Calculated properties

Compound & Space group & Case & Theory & Remark & net μ_spin per cell [μB] \\
\hline
VHf3S8 & P2/m, monoclinic & neutral vacant sulfur site (site 2 of 4), calculated in a cell of 24 atoms & r²SCAN+D3(BJ) & doubtful & 1.425 \\